Bi2O3 (P-421c) | PET-OMAD-S (machine-learned potential) | volume of the unit cell 334.4 Å³ | number of formula units Z 4
MgCd₃STe₃ (Amm2, No. 38) | DFT (PBEsol) | volume of the unit cell 501.5 Å³ | number of formula units Z 2
Co₃NiGe₂ (Pm, No. 6) | MACE-MPA-0 (machine-learned potential) | volume of the unit cell (12 atoms) 139.5 Å³ | volume per atom 11.62 Å³
Bi4Se5S (C2/m) | HSEsol | volume of the unit cell 590.8 Å³ | number of atoms in the cell 20
MgLaTl (P-62m) | PET-OMAD-S (machine-learned potential) | volume of the unit cell 246.0 Å³ | number of formula units Z 3
ZnRh₂In (Fm3̄m, No. 225) | r2SCAN+SOC | volume of the unit cell (Z = 4) 238.4 Å³
palladium diantimonide (Fm3̄m, No. 225) | DFT (PBEsol) | volume of the unit cell 279.1 Å³ | number of atoms in the cell 12
CoMoIrRh (Pmmm, No. 47) | HSE06 hybrid DFT | volume of the unit cell 52.45 Å³ | number of formula units Z 1
Cd₂PCl (R3̄m, No. 166) | DFT (PBE) | volume of the unit cell (hexagonal axes) 277.6 Å³ | number of formula units Z 3
CoFe (P-6m2) | EAM (force field) | volume of the unit cell (Z = 1) 22.52 Å³
MgFBr (P63/mmc) | DFT (PBEsol) | volume of the unit cell (Z = 2) 137.8 Å³
ZrCo6Ge3Si3 (P-6m2) | PET-OMat-S (machine-learned potential) | volume of the unit cell (Z = 1) 164.2 Å³ | volume per atom 12.63 Å³
Mn₅CoNi (R3m, No. 160) | HSE06 hybrid DFT | volume of the unit cell (hexagonal axes) 214.1 Å³ | number of atoms in the cell 21
Al4P3N (P-43m) | DFT-LDA | volume of the unit cell (Z = 1) 135.7 Å³ | volume per atom 16.97 Å³
Fe₅CoPt₆ (Immm, No. 71) | r2SCAN meta-GGA | volume of the unit cell 332.0 Å³ | number of atoms in the cell 24
LuScTa₂O₈ (Cm, No. 8) | r2SCAN meta-GGA | volume of the unit cell (24 atoms) 343.6 Å³